First-principles data

With r²SCAN shifted to the HSE06 gap, we obtain for IrGa3 [#136] a refractive index at 589 nm (across c) of 5.06 and a refractive index at 589 nm (along c) of 3.56.